Q: What does r²SCAN+rVV10 give for V₄CTe₅ [C2/m, no. 12]?
A: The principal EFG component Vzz at the C site is -1.80 ×10²¹ V/m² and the EFG asymmetry parameter η at the C site is 0.20.

Q: What does r²SCAN give for MnAgAu2 [Fm-3m]?
A: The average Mn Bader charge is 1.04 e, the average Ag Bader charge is 0.15 e and the average Au Bader charge is -0.59 e.